Calculated properties

| formula | space group | theory | result |
|---|---|---|---|
| MnP-type palladium monogermanide (PdGe) | Pnma, orthorhombic | r²SCAN | molar heat capacity at constant volume at 50 K 16.4 J/(mol K); molar heat capacity at constant volume at 100 K 34.6 J/(mol K); molar heat capacity at constant volume at 200 K 45.2 J/(mol K); molar heat capacity at constant volume at 298 K 47.6 J/(mol K); molar heat capacity at constant volume at 600 K 49.4 J/(mol K); molar heat capacity at constant volume at 1000 K 49.6 J/(mol K) |
| Ru2CuAl | Pmmm, orthorhombic | PBEsol+DMFT | Sommerfeld constant 16.656 mJ/(mol K²) |